Calculated properties

We ran r2SCAN+rVV10 on Cs3AuSe2 (R-3c) and found that its distance to the next valence band is 0.00 eV.
We ran DFT-r2SCAN on Al2Sn2S5 (Pna21, No. 33) and found that its distance to the next valence band is 0.01 eV.
When NaLaSiS4 (P21, No. 4) is calculated with DFT-r2SCAN, the distance to the next valence band is 0.04 eV.
We ran r2SCAN+rVV10 on KDy2Cl7 (P21/c, No. 14) and found that its distance to the next valence band is 0.00 eV.
We ran DFT-r2SCAN on Ba2H3F (Pmc21) and found that its distance to the next valence band is 0.00 eV.
When TlYHgF6 (P312) is calculated with DFT-r2SCAN, the distance to the next valence band is 0.89 eV.
We ran DFT-r2SCAN on AuOCl (gold oxychloride) (R-3, No. 148) and found that its distance to the next valence band is 0.00 eV.